{"compound": "Rb2LiPBr6", "space_group": "Fm-3m, #225", "method": "r2SCAN+rVV10 shifted to the HSE06 gap", "onset of direct absorption at 10 per μm [eV]": 3.14, "direct absorption at 589 nm [per μm]": 0.00, "efficiency of an ideal solar cell 0.5 μm thick by direct absorption [%]": 2.7}
{"compound": "Fr2LiTlCl6", "space_group": "Fm-3m, #225", "method": "r2SCAN+rVV10 shifted to the HSE06 gap", "onset of direct absorption at 10 per μm [eV]": 3.77, "direct absorption at 589 nm [per μm]": 0.00, "efficiency of an ideal solar cell 0.5 μm thick by direct absorption [%]": 3.8}
{"compound": "Sr2ZnMoO6", "space_group": "Fm-3m", "method": "r2SCAN shifted to the HSE06 gap", "onset of direct absorption at 10 per μm [eV]": 3.79, "direct absorption at 589 nm [per μm]": 0.00, "efficiency of an ideal solar cell 0.5 μm thick by direct absorption [%]": 0.6}
{"compound": "Cs3MoF6", "space_group": "Fm-3m, #225", "method": "r2SCAN+U shifted to the HSE06 gap", "onset of direct absorption at 10 per μm [eV]": 8.25, "direct absorption at 589 nm [per μm]": 0.00, "efficiency of an ideal solar cell 0.5 μm thick by direct absorption [%]": 0.0}
{"compound": "Cd4Al6PoO12", "space_group": "I-43m, #217", "method": "r2SCAN shifted to the HSE06 gap+SOC", "onset of direct absorption at 10 per μm [eV]": 3.83, "direct absorption at 589 nm [per μm]": 0.00, "efficiency of an ideal solar cell 0.5 μm thick by direct absorption [%]": 5.0}